Computed values

Compound; Functional; Energy relative to the rutile structure [meV/atom]
alpha-quartz silica; non-SCC DFTB (tight binding); -164.2